Simulation summary

r2SCAN predicts that LiScSe2 in R-3m has an isochoric specific heat at 298 K of 0.448 J/(g K).
r²SCAN+rVV10 predicts that MgZnTe2 in Pmn21 has an isochoric specific heat at 298 K of 0.275 J/(g K).
r²SCAN+rVV10 predicts that PBr7 in Pnma has an isochoric specific heat at 298 K of 0.317 J/(g K).
r2SCAN gives CaInAlS4 in Cmcm an isochoric specific heat at 298 K of 0.500 J/(g K).